{"compound": "PdBrCl3", "space_group": "P1", "method": "r²SCAN+rVV10", "E_hull [meV per atom]": 47, "energy of cohesion [eV per atom]": 2.45, "ρ_calc [g/cm³]": 3.90}
{"compound": "C4H15NO12Si5", "space_group": "P21", "method": "r²SCAN+rVV10", "E_hull [meV per atom]": 57, "energy of cohesion [eV per atom]": 4.95, "ρ_calc [g/cm³]": 1.96}
{"compound": "As1 Cu1 Ga2 S2", "space_group": "I-4m2, no. 119", "method": "r2SCAN meta-GGA", "E_hull [meV per atom]": 39, "energy of cohesion [eV per atom]": 3.65, "ρ_calc [g/cm³]": 4.74}
{"compound": "I1 O4 Sr1 Tc1", "space_group": "C2/m, no. 12", "method": "r²SCAN+rVV10", "E_hull [meV per atom]": 27, "energy of cohesion [eV per atom]": 5.01, "ρ_calc [g/cm³]": 3.85, "E_form (SOC) [eV per atom]": -1.940}
{"compound": "Na2CaRuCl8 (sodium calcium ruthenium chloride)", "space_group": "P2/m, no. 10", "method": "r²SCAN+rVV10", "E_hull [meV per atom]": 64, "energy of cohesion [eV per atom]": 3.50, "ρ_calc [g/cm³]": 2.62}
{"compound": "TlNi(BO3)2", "space_group": "R-3", "method": "r²SCAN+U", "E_hull [meV per atom]": 48, "ρ_calc [g/cm³]": 6.37, "E_form (SOC) [eV per atom]": -1.759}
{"compound": "NaY(PO4)F", "space_group": "C2/m", "method": "r2SCAN meta-GGA", "E_hull [meV per atom]": 2, "energy of cohesion [eV per atom]": 5.81, "ρ_calc [g/cm³]": 3.90}
{"compound": "BaYCrO4 (barium yttrium chromium oxide)", "space_group": "Pnma, no. 62", "method": "r²SCAN+U", "E_hull [meV per atom]": 0.0, "ρ_calc [g/cm³]": 6.01}
{"compound": "PbTiF6 (lead titanium fluoride)", "space_group": "R-3m, no. 166", "method": "r2SCAN meta-GGA", "E_hull [meV per atom]": 0.0, "energy of cohesion [eV per atom]": 4.88, "ρ_calc [g/cm³]": 5.79, "E_form (SOC) [eV per atom]": -3.232}
{"compound": "C13H11Cl2N2Sb", "space_group": "P2_1/m, no. 11", "method": "r²SCAN+rVV10", "E_hull [meV per atom]": 206, "energy of cohesion [eV per atom]": 4.98, "ρ_calc [g/cm³]": 1.99, "E_form (SOC) [eV per atom]": -0.118}
{"compound": "O6 Se2 Te1", "space_group": "P2_1/c, no. 14", "method": "r2SCAN meta-GGA", "E_hull [meV per atom]": 72, "energy of cohesion [eV per atom]": 3.47, "ρ_calc [g/cm³]": 4.28, "E_form (SOC) [eV per atom]": -0.752}
{"compound": "Na2Cr3Cl8 (sodium chromium chloride)", "space_group": "C2/m, no. 12", "method": "r²SCAN+U+rVV10", "E_hull [meV per atom]": 19, "ρ_calc [g/cm³]": 2.65}
{"compound": "C10H5BrCl2N2", "space_group": "P2_1, no. 4", "method": "r²SCAN+rVV10", "E_hull [meV per atom]": 307, "energy of cohesion [eV per atom]": 5.10, "ρ_calc [g/cm³]": 1.97}
{"compound": "ordered MgSn0.5Si0.5N2", "space_group": "I-42m, no. 121", "method": "r2SCAN meta-GGA", "E_hull [meV per atom]": 74, "energy of cohesion [eV per atom]": 4.67, "ρ_calc [g/cm³]": 4.33, "E_form (SOC) [eV per atom]": -0.859}
{"compound": "Ba2Cu5F14 (barium copper fluoride)", "space_group": "C2/c, no. 15", "method": "r2SCAN meta-GGA", "E_hull [meV per atom]": 0.0, "energy of cohesion [eV per atom]": 4.23, "ρ_calc [g/cm³]": 5.14}
{"compound": "TlBaUBr6 (thallium barium uranium bromide)", "space_group": "P-31c, no. 163", "method": "r²SCAN+U", "E_hull [meV per atom]": 64, "ρ_calc [g/cm³]": 4.65}
{"compound": "SrHf7O15 (strontium hafnium oxide)", "space_group": "P-1, no. 2", "method": "r2SCAN meta-GGA", "E_hull [meV per atom]": 73, "energy of cohesion [eV per atom]": 7.56, "ρ_calc [g/cm³]": 9.47, "E_form (SOC) [eV per atom]": -3.691}
{"compound": "GeO2", "space_group": "Ima2", "method": "r2SCAN meta-GGA", "E_hull [meV per atom]": 96, "energy of cohesion [eV per atom]": 4.91, "ρ_calc [g/cm³]": 3.01, "lab value": "GeO2 (amorphous): density = 3.63 g/cm³ (290 K); GeO2 (rutile, P42/mnm): cohesive energy = 340.9 kcal/mol"}
{"compound": "Cs2AgNpO6", "space_group": "I4/mmm", "method": "r2SCAN meta-GGA", "E_hull [meV per atom]": 67, "energy of cohesion [eV per atom]": 4.42, "ρ_calc [g/cm³]": 6.55, "E_form (SOC) [eV per atom]": -1.898}
{"compound": "Ho3YN4 (holmium yttrium nitride)", "space_group": "Pm-3m, no. 221", "method": "r2SCAN meta-GGA", "remark": "4f levels left out", "E_hull [meV per atom]": 2, "ρ_calc [g/cm³]": 9.24}
{"compound": "NaMgCrF6 (sodium magnesium chromium fluoride)", "space_group": "P-31c, no. 163", "method": "r²SCAN+U", "E_hull [meV per atom]": 7, "ρ_calc [g/cm³]": 3.18}
{"compound": "Rb2NiSnF6 (rubidium nickel tin fluoride)", "space_group": "Fm-3m, no. 225", "method": "r²SCAN+U", "E_hull [meV per atom]": 105, "ρ_calc [g/cm³]": 4.62, "E_form (SOC) [eV per atom]": -2.604}
{"compound": "HfTi2Ni4Sb4", "space_group": "I-42m", "method": "r2SCAN meta-GGA", "E_hull [meV per atom]": 6, "energy of cohesion [eV per atom]": 4.68, "ρ_calc [g/cm³]": 8.00, "E_form (SOC) [eV per atom]": -0.634}
{"compound": "Cs2SrBr4 (cesium strontium bromide)", "space_group": "Cmce, no. 64", "method": "r²SCAN+rVV10", "E_hull [meV per atom]": 39, "energy of cohesion [eV per atom]": 3.54, "ρ_calc [g/cm³]": 3.64}